First-principles data

| Formula | Space group | Theory | Result |
|---|---|---|---|
| Li2BiNbSe6 | No. 83 | DFT (PBEsol) | unit cell volume 253.5 Å³; number of formula units Z 1 |
| Ag3SF | No. 146 | r2SCAN meta-GGA | unit cell volume (hexagonal axes) 289.4 Å³; number of atoms in the cell 15; volume per atom 19.29 Å³ |
| TiFe6Al6 | No. 71 | r2SCAN meta-GGA | unit cell volume (Z = 2) 348.9 Å³ |
| BaZnO | No. 129 | r2SCAN meta-GGA | unit cell volume 690.8 Å³; number of formula units Z 12 |
| Ba2CuO2Br | R3m | r²SCAN+rVV10 | unit cell volume (hexagonal axes, Z = 3) 453.8 Å³ |
| MnSiN2 | Pna21 | r2SCAN meta-GGA | unit cell volume (16 atoms) 171.2 Å³; volume per atom 10.70 Å³ |
| Ti2N | P-31m | DFT (PBEsol) | unit cell volume 107.2 Å³; number of atoms in the cell 9 |
| CuMgV2O7 | No. 13 | r²SCAN+U | unit cell volume (66 atoms) 815.1 Å³ |
| Bi2MoO6 | No. 61 | r2SCAN meta-GGA | unit cell volume (36 atoms) 482.0 Å³; volume per atom 13.39 Å³ |
| CaPt2AuB | Pmm2 | r2SCAN meta-GGA | unit cell volume (Z = 1) 81.75 Å³ |
| MgGeBi2 | No. 10 | r²SCAN+rVV10 | unit cell volume 451.8 Å³; number of atoms in the cell 16; volume per atom 28.24 Å³ |
| CdAlSbTe | No. 31 | r2SCAN meta-GGA | unit cell volume 255.8 Å³; number of formula units Z 2; volume per atom 31.98 Å³ |
| In4TeSeS2 | Cm | vdW-DF-cx | unit cell volume (16 atoms) 478.6 Å³ |
| RuPdO4 | Cmmm | DFT (PBEsol) | unit cell volume 126.2 Å³; number of atoms in the cell 12; volume per atom 10.51 Å³ |
| AlW3Te6 | No. 44 | r²SCAN+rVV10 | unit cell volume (80 atoms) 2026 Å³ |
| Sn(SeO3)2 | No. 146 | r²SCAN+rVV10 | unit cell volume (hexagonal axes, Z = 3) 390.1 Å³ |
| NbOCl2Br | No. 12 | r²SCAN+D3(BJ) | unit cell volume (20 atoms) 481.2 Å³ |
| Ce2Ni2Al3Si5 | No. 8 | HSE06 hybrid DFT | unit cell volume 387.4 Å³; number of formula units Z 2 |
| ordered Mg0.5Cd0.5O | No. 166 | r2SCAN meta-GGA | unit cell volume (hexagonal axes, 12 atoms) 134.2 Å³; volume per atom 11.18 Å³ |
| NbMo2SiC4 | No. 156 | r2SCAN meta-GGA | unit cell volume 98.28 Å³; number of atoms in the cell 8 |
| SrPbHf2O6 | No. 123 | r2SCAN meta-GGA | unit cell volume (Z = 1) 140.3 Å³ |
| Pd43Se6 | No. 35 | r²SCAN+rVV10 | unit cell volume 1597 Å³; number of formula units Z 2 |
| ordered In0.5Ga0.25Sc0.25N | No. 156 | MACE-MPA-0 (machine-learned potential) | unit cell volume 116.6 Å³; number of atoms in the cell 8 |
| Ga3Al2BN6 | No. 156 | HISS | unit cell volume (12 atoms) 119.7 Å³; volume per atom 9.974 Å³ |